Calculated properties

AuCaF<sub>6</sub> (#2)
functional: DFT (r2SCAN)
m<sub>e</sub>*: 8.90 m₀

indium monoselenide (#12), -1.5% biaxial strain in the (100) plane
functional: HSE06+D3
remark: doubtful
m<sub>e</sub>*: 0.24 m₀
experimental value: unstrained InSe (phase not stated): electron mass = 0.143 m_e

tin monoxide (#29)
functional: r2SCAN+rVV10
m<sub>e</sub>*: 0.53 m₀

Au2InSbSe4 (P1)
functional: r2SCAN+rVV10
m<sub>e</sub>*: 0.42 m₀

PuRbTe<sub>2</sub> (#194)
functional: r2SCAN+rVV10
m<sub>e</sub>*: 9.80 m₀

Ca<sub>2</sub>O<sub>9</sub>SrTe<sub>3</sub> (#4)
functional: DFT (r2SCAN)
m<sub>e</sub>*: 2.70 m₀

LaAg(SeO4)2 (P-3m1)
functional: DFT (r2SCAN)
m<sub>e</sub>*: 0.56 m₀

C<sub>17</sub>H<sub>14</sub>O<sub>7</sub> (#2)
functional: r2SCAN+rVV10
m<sub>e</sub>*: 10.00 m₀

Pb<sub>4</sub>S<sub>2</sub>Te<sub>3</sub>Zn (#160)
functional: SCAN+rVV10
m<sub>e</sub>*: 0.78 m₀

Al<sub>2</sub>As<sub>2</sub>GaP (#44), +4.5% shear strain between [100] and [001]
functional: rev-vdW-DF2
remark: doubtful
m<sub>e</sub>*: 0.11 m₀

BaIS (#71)
functional: DFT (PBEsol)
m<sub>e</sub>*: 0.77 m₀

As<sub>2</sub>MgPbZn (#156)
functional: DFT (r2SCAN)
m<sub>e</sub>*: 0.20 m₀